Simulation summary

Formula  Symmetry  Case  Theory  Remark  Thermopower at room temperature for a doping level of 1e+18 cm⁻³ [μV K⁻¹]  Thermopower at room temperature for a doping level of 1e+19 cm⁻³ [μV K⁻¹]  Thermopower at room temperature for a doping level of 1e+20 cm⁻³ [μV K⁻¹]  Thermopower at room temperature for a doping level of 1e+21 cm⁻³ [μV K⁻¹]
TlHgAsS3  Cmce  holes in the valence band  r2SCAN+SOC  -  584  388  207  69
Cu3VSeS3  R3m  holes in the valence band  r2SCAN+SOC  The undoped crystal's own electrons and holes change the coefficient by 10 μV/K or more up to 10¹⁸ per cm³ at 900 K, and the second set's often at heavier doping and lower temperature too. Those values hang on the gap, and on giving electrons and holes the same relaxation time. r2SCAN usually makes a gap too narrow. HSE06 gives these bands a gap of 1.88 eV  564  368  192  72
ZnInGaSe2S2  P1  holes  HSE06+SOC  -  534  341  173  67
Zr(HPO3)2  P-3  electrons  r2SCAN+SOC  -  -545  -348  -168  -57
Cs2TeI6  Fm-3m  electrons  HSE06+SOC  -  -453  -259  -97  -21
Ba3Sr2Si2N6  C2/c  holes in the valence band  r2SCAN+SOC  -  602  405  213  81
Sr3As4  Fdd2  holes in the valence band  HSE06+SOC  -  609  412  220  56
BaSr3Ti4O12  I4mm  holes  HSE06+SOC  -  623  426  239  108